Simulation summary

| formula | space group | method | colour CIELAB (L*) | colour CIELAB (a*) | colour CIELAB (b*) | colour CIELAB (C*) |
|---|---|---|---|---|---|---|
| BaAgAu4In2 | R-3m | DFT-r2SCAN | 85 | 2 | 1 | 2 |
| intermetallic YZrNi2 | P2_1/m | DFT-r2SCAN | 79 | 0.00 | 1 | 1 |
| intermetallic YScZn4 | F-43m | DFT-r2SCAN | 80 | 0.00 | 22 | 22 |
| intermetallic Ta4Nb4Tc | I4/mmm | DFT-r2SCAN | 78 | 1 | -3 | 3 |
| titanium lead oxide (Ti6Pb2O) | P-3m1 | DFT-r2SCAN | 75 | 2 | 2 | 3 |
| ScIr2Ga | Fm-3m | DFT-r2SCAN | 80 | -7 | 19 | 20 |
| lithium nickel cobalt fluoride (LiNiCo2F8) | Cmmm | r2SCAN+U | 28 | 2 | -4 | 4 |
| indium chromium selenide (InCrSe2) | R3m | DFT-r2SCAN | 71 | -2 | 2 | 3 |
| HfCu2 | I4/mmm | DFT-r2SCAN | 78 | -2 | 7 | 7 |
| Sr2Ge2Bi | Cmmm | r2SCAN+rVV10 | 69 | -1 | -7 | 7 |
| MgCuGa | P-62m | DFT-r2SCAN | 86 | -2 | -5 | 6 |
| intermetallic FeCo6Zn | P-6m2 | DFT-r2SCAN | 84 | -1 | -2 | 2 |
| palladium telluride (Pd5Te) | C2/m | DFT-r2SCAN | 80 | 1 | 6 | 6 |
| hafnium rhodium phosphide (Hf2Rh5P) | Pbam | DFT-r2SCAN | 78 | 0.00 | 1 | 1 |
| intermetallic SrNi2Pt3 | P6/mmm | DFT-r2SCAN | 85 | -2 | 5 | 6 |
| intermetallic ScZn2In | Amm2 | DFT-r2SCAN | 81 | 1 | 4 | 4 |
| intermetallic LaPt2In | Amm2 | DFT-r2SCAN | 76 | 0.00 | 1 | 1 |
| intermetallic BaInBi3 | Pmn2_1 | r2SCAN+rVV10 | 76 | 2 | -1 | 2 |
| intermetallic BaRh3Ga2 | P6/mmm | DFT-r2SCAN | 78 | -3 | 4 | 5 |
| tantalum zinc aluminum carbide (Ta4ZnAlC2) | P-6m2 | DFT-r2SCAN | 73 | 5 | 3 | 6 |
| tantalum aluminum carbide (Ta4AlC2) | Cmcm | DFT-r2SCAN | 77 | 0.00 | 4 | 4 |
| barium platinum silicide (BaPtSi3) | I4mm | DFT-r2SCAN | 72 | 6 | -2 | 7 |
| platinum germanide (Pt5Ge) | C2/m | DFT-r2SCAN | 83 | 1 | 4 | 4 |
| La5Ru2Pt | I4/mcm | DFT-r2SCAN | 81 | -1 | 3 | 3 |
| intermetallic YSc2Mg5 | I4/mmm | DFT-r2SCAN | 81 | -3 | 0.00 | 3 |
| intermetallic Mo3Ga8 | C2/m | DFT-r2SCAN | 77 | -1 | -1 | 1 |
| α-LuAlB4 | - | DFT-r2SCAN | 74 | 2 | 3 | 4 |
| platinum antimonide (Pt3Sb) | I4/mmm | DFT-r2SCAN | 84 | -3 | 1 | 3 |
| intermetallic IrPt2 | I4/mmm | DFT-r2SCAN | 90 | 0.00 | 2 | 2 |
| intermetallic Zr6RuRh5 | Cmmm | DFT-r2SCAN | 71 | 6 | 3 | 7 |
| Hf4ZnC2Sb | P-6m2 | DFT-r2SCAN | 78 | 5 | 13 | 14 |
| barium platinum phosphide (Ba2Pt5P) | I4mm | DFT-r2SCAN | 75 | -1 | 2 | 2 |